DFT (r2SCAN) run on zirconium titanium germanide (ZrTiGe) in #139 finished: relative change in magnetic moment per unit volumetric strain, (dM/M)/(dV/V) = 1.00, bulk modulus = 131 GPa